{"formula": "Ta-Al compound Ta₂Al₃", "sg": "C2/m", "xc": "r2SCAN meta-GGA", "volume of the conventional unit cell (10 atoms) [Å³]": 164.1}
{"formula": "Sc₆CN₂", "sg": "C2/m", "xc": "r2SCAN meta-GGA", "volume of the conventional unit cell (Z = 2) [Å³]": 296.5, "volume per atom [Å³]": 16.47}